Simulation summary

| Crystal | Symmetry | Theory | Mn-site bond length averaged over the 4 nearest neighbours [Å] |
|---|---|---|---|
| Mn6Se4TeS | Cm, #8 | DFT-r2SCAN | 2.579 |